{"formula": "CaO8Si3Zn", "sg": "P-1", "xc": "HSE06", "lattice thermal conductivity along a at 300 K by the Boltzmann equation in HSE06 [W/(m K)]": 3.51, "lattice thermal conductivity along b at 300 K by the Boltzmann equation in HSE06 [W/(m K)]": 2.78, "lattice thermal conductivity along c at 300 K by the Boltzmann equation in HSE06 [W/(m K)]": 2.98, "free path beyond which half of the heat is carried at 300 K by the Boltzmann equation in HSE06 [nm]": 42.0, "mean lattice thermal conductivity with one isotope of each element at 300 K by the Boltzmann equation in HSE06 [W/(m K)]": 3.35, "share of the heat-carrying phonons' scattering that is by four-phonon collisions at 300 K by the Boltzmann equation in HSE06 [%]": 19.4}
{"formula": "alpha-AgGaO2", "sg": "R-3m", "xc": "HSE06", "lattice thermal conductivity along a at 300 K by the Boltzmann equation in HSE06 [W/(m K)]": 18.93, "lattice thermal conductivity along b at 300 K by the Boltzmann equation in HSE06 [W/(m K)]": 18.93, "lattice thermal conductivity along c at 300 K by the Boltzmann equation in HSE06 [W/(m K)]": 28.34, "free path beyond which half of the heat is carried at 300 K by the Boltzmann equation in HSE06 [nm]": 45.0, "mean lattice thermal conductivity with one isotope of each element at 300 K by the Boltzmann equation in HSE06 [W/(m K)]": 22.34, "share of the heat-carrying phonons' scattering that is by four-phonon collisions at 300 K by the Boltzmann equation in HSE06 [%]": 14.2}
{"formula": "CaGe2O5", "sg": "Pbam", "xc": "HSE06", "lattice thermal conductivity along a at 300 K by the Boltzmann equation in HSE06 [W/(m K)]": 7.19, "lattice thermal conductivity along b at 300 K by the Boltzmann equation in HSE06 [W/(m K)]": 10.87, "lattice thermal conductivity along c at 300 K by the Boltzmann equation in HSE06 [W/(m K)]": 10.90, "free path beyond which half of the heat is carried at 300 K by the Boltzmann equation in HSE06 [nm]": 58.9, "mean lattice thermal conductivity with one isotope of each element at 300 K by the Boltzmann equation in HSE06 [W/(m K)]": 9.83, "share of the heat-carrying phonons' scattering that is by four-phonon collisions at 300 K by the Boltzmann equation in HSE06 [%]": 3.5}